Calculated properties

compound	lab value	functional	calculated energy band gap [eV]
face-centered cubic Hf	Hf (phase not stated): band gap = 0 eV (a metal, no gap)	WC	0.00